MgCu2SiTe3S (110) in #8, terminated by a half layer of Mg, with Te beneath, from the bulk band edges by HSE06 -> surface electron affinity 4.07 eV